ZrNb2CN2 [Imm2] | PET-OMat-S (machine-learned potential) | volume of the unit cell: 139.3 Å³ | number of formula units Z: 2
beta-dimolybdenum nitride | revTPSS | conventional cell volume (Z = 4): 142.7 Å³
trigonal BaPd3Te2 [P321, #150] | rev-vdW-DF2 | conventional cell volume (6 atoms): 162.0 Å³
Dy2Pd3ZnSi4 [P-4m2] | MACE-MPA-0 (machine-learned potential) | volume of the unit cell: 173.3 Å³ | number of formula units Z: 1
Pd3Cu2Au2 [C2/m] | r2SCAN meta-GGA | cell volume: 206.1 Å³ | number of formula units Z: 2 | volume per atom: 14.72 Å³
Sr4MgSe5 [I4/mmm] | HSE06 hybrid DFT | cell volume V (Z = 2): 580.6 Å³
tetragonal VFe8 [I4/mmm, #139] | DFT (PBEsol) (remark: doubtful) | unit cell volume (18 atoms): 198.7 Å³
CoNiZn2 [P4/mmm] | DFT (PBEsol) | cell volume: 45.38 Å³ | number of formula units Z: 1
monoclinic Pt3Zn2O8 [C2/m, #12] | r2SCAN meta-GGA | unit cell volume: 302.7 Å³ | number of atoms in the cell: 26
tetragonal Mg3ZnAg2 [P4/mmm, #123] | r²SCAN+SOC | conventional cell volume: 106.7 Å³ | number of formula units Z: 1 | volume per atom: 17.79 Å³
cubic GdIr2 [Fd-3m, #227] | r2SCAN meta-GGA | volume of the conventional unit cell (Z = 8): 433.0 Å³
hexagonal Al5C3N [P63/mmc, #194] | HSE06 hybrid DFT | volume of the conventional unit cell: 198.9 Å³ | number of formula units Z: 2 | volume per atom: 11.05 Å³
CuPO4 [I-4] | r2SCAN meta-GGA | cell volume V (Z = 2): 142.5 Å³
La2Pt4Ga3P [P-4m2] | r2SCAN meta-GGA | unit cell volume: 191.5 Å³ | number of atoms in the cell: 10
triclinic C3H7O3Br [P1, #1] | r2SCAN meta-GGA | cell volume V: 166.2 Å³ | number of formula units Z: 1 | volume per atom: 11.87 Å³
La3YBi4 [Cmmm] | r2SCAN meta-GGA | volume of the unit cell (16 atoms): 569.9 Å³
monoclinic CoPd2Te2 [C2, #5] | DFT (PBEsol) | cell volume: 192.8 Å³ | number of atoms in the cell: 10
triclinic Au3Ge2 [P-1, #2] | DFT (PBEsol) | unit cell volume (Z = 2): 184.3 Å³
monoclinic Cr2Ge3O10 [Cm, #8] | r²SCAN+rVV10 | volume of the unit cell: 558.0 Å³ | number of formula units Z: 4
TaBP [Pnma] | DFT (PBE) | volume of the conventional unit cell: 156.2 Å³ | number of formula units Z: 4
monoclinic ScBiSe3 [P21/m, #11] | HSE06 hybrid DFT | unit cell volume: 286.7 Å³ | number of atoms in the cell: 10
CoNiIrSi6 [Imm2] | DFT-LDA | unit cell volume (18 atoms): 240.6 Å³
WNbAlC [P-3m1] | PET-OMat-S (machine-learned potential) | unit-cell volume: 113.4 Å³ | number of formula units Z: 2
hexagonal gallium(II) sulfide [P63/mmc, #194] | r²SCAN+rVV10 | volume of the unit cell: 71.15 Å³ | number of atoms in the cell: 4